## Sc2CF2 [#164], vacant fluorine site
DFT-HSE06 results
donor level (+1/0) above Ev: 1.83 eV
donor level (+1/0) below Ec: 0.02 eV